Computed values

Ti2Pt2AlSb [I-42d] was studied in DFT (r2SCAN), where its unit-cell volume (Z = 4) equals 451.7 Å³.

HfZrTiSe6 [P3m1, #156] was studied in MACE-MPA-0 (machine-learned potential), where its unit-cell volume equals 192.3 Å³ and its number of atoms in the cell equals 9.

Within PET-MAD-S 1.6 (machine-learned potential), In5GaP5Bi [Pmm2] is found to have a unit-cell volume of 318.0 Å³ and a number of atoms in the cell of 12.

Y8CuAg2 [Cm, #8] was studied in DFT (r2SCAN), where its unit-cell volume equals 623.7 Å³, its number of formula units Z equals 2 and its volume per atom equals 28.35 Å³.

Within PET-OMat-S (machine-learned potential), Sn2CdSeTe2 [P3m1, #156] is found to have a unit-cell volume of 180.6 Å³ and a number of atoms in the cell of 6.

Within hybrid DFT (HSE06), ZnO [I-43m] is found to have a unit-cell volume (16 atoms) of 239.4 Å³.

orthorhombic-I ZrO2 was studied in DFT (r2SCAN), where its unit-cell volume (Z = 8) equals 271.2 Å³.

Within r²SCAN+rVV10, Ba6RhP2I3 [C2/m] is found to have a unit-cell volume (Z = 2) of 930.7 Å³.